According to r2SCAN+rVV10, TiZr2Se3Te3 (P3m1, trigonal) has a cell volume (9 atoms) of 242.3 Å³ and a volume per atom of 26.92 Å³. According to r2SCAN+D3(BJ), C8O4Te2 (Pnnm, orthorhombic) has a cell volume of 451.8 Å³, a number of formula units Z of 2 and a volume per atom of 16.14 Å³. At the AM05 level, TaPt6Al (P4/mmm) shows a cell volume (8 atoms) of 119.4 Å³. According to SevenNet-0 (machine-learned potential), Fe5Pt3 (C2/m, monoclinic) has a cell volume of 215.2 Å³ and a number of atoms in the cell of 16. According to PET-OMat-S (machine-learned potential), L12 Fe3Ga (Pm-3m) has a cell volume (4 atoms) of 48.83 Å³ and a volume per atom of 12.21 Å³. At the GGA-PBEsol level, Al4PSb3 (R3m) shows a cell volume (hexagonal axes) of 644.2 Å³ and a number of formula units Z of 3. At the rVV10 level, Hf2TiSe3Te3 (P3m1, trigonal) shows a cell volume (Z = 1) of 247.6 Å³. According to GGA-PBE, Ni2CuSn (Ama2, orthorhombic) has a cell volume of 215.4 Å³, a number of formula units Z of 4 and a volume per atom of 13.46 Å³.